Within PET-OMat-S (machine-learned potential), tetragonal WMo5Al2 (P-4m2) is found to have a C44 of 95.12 GPa, a Poisson's ratio (Hill) of 0.273, a polycrystalline P-wave velocity of 6.217 km s⁻¹, a polycrystalline transverse sound velocity of 3.472 km s⁻¹ and an elastic Debye temperature θD of 463.4 K.